When a film of YZn on c-BN(001) is calculated with r²SCAN, the areal energy density of the interface is 1.95 J/m^2. We ran r²SCAN on ZrB2 on BP(001) and found that its areal energy density of the interface is 2.69 J/m^2.